Computed values

| formula | space group | case | method | remark | result |
|---|---|---|---|---|---|
| Nd10S19 | P42/n | Br on S's site, site 2a at 0.25 0.25 0.25 | r2SCAN with HSE06 band edges | 4f levels left out | transition level above valence band (+1/0) 1.17 eV; transition level below conduction band (+1/0) 0.02 eV |
| CuAu-ordered CuAlSe₂ | P-4m2 | - | r2SCAN+rVV10 | - | bulk over shear modulus 1.70; longitudinal sound speed 3.39 km/s; transverse sound speed 1.95 km/s; mean sound speed 2.16 km/s; Debye temperature 232 K; minimum lattice thermal conductivity 0.53 W/(m K) |
| rhombohedral intermetallic SrCuAu₄Sn₂ | R-3m | - | r2SCAN meta-GGA | - | plasma frequency 4.93 eV; rms Fermi velocity 8.81 ×10⁵ m/s; resistivity times mean free path 18.7 ×10⁻¹⁶ Ω m²; lowest plasma frequency 1.74 eV; highest plasma frequency 5.91 eV; resistivity times mean free path along best axis 13.2 ×10⁻¹⁶ Ω m² |
| orthorhombic silver magnesium aluminum sulfide (AgMg₂AlS₄) | Pmn2₁ | - | r2SCAN meta-GGA | - | density 2.94 g/cm³; energy above competing phases 7 meV/atom; cohesive energy 4.00 eV/atom |
| monoclinic copper iron fluoride (Cu₂FeF₆) | P2₁/c | - | r2SCAN+U | - | distance to the next valence band of its spin 0.00 eV |
| cubic lithium platinum hydride (Li₂PtH₆) | Fm-3m | Ca atom occupying a Li lattice site, assuming phase equilibrium with the bulk decomposition products | r2SCAN with HSE06 band edges | - | formation energy with Fermi level in mid gap -1.05 eV |
| tetragonal HfZrPd₂Ag₂In₂ | P-4m2 | - | r2SCAN meta-GGA | - | plasma frequency 4.04 eV; rms Fermi velocity 5.70 ×10⁵ m/s; resistivity times mean free path 17.7 ×10⁻¹⁶ Ω m²; lowest plasma frequency 3.94 eV; highest plasma frequency 4.08 eV; resistivity times mean free path along best axis 17.5 ×10⁻¹⁶ Ω m² |
| cubic intermetallic ScPt₂Zn | Fm-3m | - | r2SCAN meta-GGA | - | density of states within about 0.2 eV of the Fermi level 0.502 states/eV per atom; mean Fermi velocity 7.193 10⁵ m/s |
| cubic gold arsenide (Au₇As) | Fm-3m | - | r2SCAN meta-GGA | - | colour CIELAB (L*) 85; colour CIELAB (a*) 3; colour CIELAB (b*) 5; colour CIELAB (C*) 6 |
| tetragonal intermetallic FeRhCu | P4/nmm | - | r2SCAN meta-GGA | - | net moment 1.31 μB/atom |
| Ni₁₋ₓIrₓ (x = 0.254) | Fm-3m | configurationally random alloy | r2SCAN meta-GGA | - | mean nearest neighbour distances (Ni–Ni) 2.53 Å; mean nearest neighbour distances (Ni–Ir) 2.56 Å; mean nearest neighbour distances (Ir–Ir) 2.60 Å |
| CdSb-type ZnAs | - | - | rev-vdW-DF2 | - | energy of formation -0.13 eV/atom |
| monoclinic lithium manganese bromide (Li₂MnBr₅) | Cm | Sn atom occupying a Mn lattice site, 1 in every 4 substituted | HSE06 hybrid DFT | doubtful: the moment doesn't fit the electron count, so bands are partly filled on this k-mesh | calculated widest gap near the Fermi level 1.443 eV; calculated gap between filled and empty levels 0.000 eV; net spin moment of the cell 4 μB; largest spin moment on one atom 4.349 μB |
| Au5In4Sn | I4/m | - | r2SCAN meta-GGA | - | permittivity at 633 nm (ε1) -30; permittivity at 633 nm (ε2) 21 |
| MgPd3In2 | P-3m1 | - | r2SCAN meta-GGA | - | wavelength (dip in reflectance) 480 nm; reflectance (dip in reflectance) 26 % |
| monoclinic cesium iron sulfide (Cs₇Fe₄S₈) | Cc | - | r2SCAN+rVV10 | - | other spins edge below the valence band top 0.19 eV; other spins edge above the conduction band bottom 0.51 eV |